Simulation summary

compound  symmetry  theory  result
D03 Cu3Al  -  PET-OMat-S (machine-learned potential)  unit cell volume (16 atoms) 198.2 Å³
Rb3SmF6  P21/c  r²SCAN  volume of the conventional unit cell 429.0 Å³; number of atoms in the cell 20
Ga3BN3As  P3m1  r2SCAN+SOC  cell volume V (Z = 1) 103.3 Å³
ordered Sc0.5In0.5N  P3m1  GGA-PBEsol  conventional cell volume 59.13 Å³; number of atoms in the cell 4; volume per atom 14.78 Å³
PtSi2  Cmce  r²SCAN  unit cell volume (24 atoms) 371.0 Å³
Y3Rh2Ge  C2/c  r²SCAN  unit cell volume (24 atoms) 526.3 Å³
AgNiPdSn  Amm2  PET-OMat-S (machine-learned potential)  unit cell volume (Z = 4) 259.9 Å³
KBaMn4P4  P4/mmm  r²SCAN  conventional cell volume 210.5 Å³; number of atoms in the cell 10
Nb3AlC  Pm-3m  optB88-vdW  unit cell volume (Z = 1) 80.15 Å³
In5N2P2Sb  R3m  GGA-PBEsol  unit cell volume (hexagonal axes, 30 atoms) 678.4 Å³
SrGeP2  P3m1  PET-OMat-S (machine-learned potential)  conventional cell volume 116.1 Å³; number of atoms in the cell 4
C5H4O3  P21/c  r2SCAN+D4  unit cell volume 463.0 Å³; number of atoms in the cell 48
Rh  -  GGA-PBEsol  unit-cell volume 53.99 Å³; number of atoms in the cell 4
Co3NiGa2  P-3m1  r²SCAN  cell volume V 68.07 Å³; number of formula units Z 1
Pb3Sn2SeSTe3  C2  GGA-PBEsol  unit cell volume 1200 Å³; number of formula units Z 4
NbSiC2  P3m1  r²SCAN  unit cell volume (8 atoms) 98.42 Å³